Q: What does r²SCAN+rVV10 give for Rb2NaNp3S8 (Pc)?
A: The nearest neighbours (Np–S) is 2.56 Å, the nearest neighbours (Na–S) is 2.80 Å and the nearest neighbours (Rb–S) is 3.27 Å.